Computed values

Ba2CdAsBi [Cmc21, no. 36]
functional: DFT (PBEsol)
volume of the unit cell: 694.9 Å³
number of atoms in the cell: 20

YPb3S4 [Pm-3m, no. 221]
functional: DFT-LDA
volume of the unit cell: 190.9 Å³
number of atoms in the cell: 8

Cs2ClBr [P4/mmm, no. 123]
functional: DFT (PBEsol)
volume of the unit cell: 143.6 Å³
number of formula units Z: 1

Sc4TiVNi6 [C2/m]
functional: DFT (PBEsol)
volume of the unit cell (Z = 2): 347.3 Å³